- tetragonal Nb$_{8}$Ag (I4/mmm): LDA cell volume 309.6 Å³, number of atoms in the cell 18
- hexagonal FeB$_{3}$O$_{6}$ (P6$_{3}$/mmc): r2SCAN+U cell volume (Z = 2) 253.0 Å³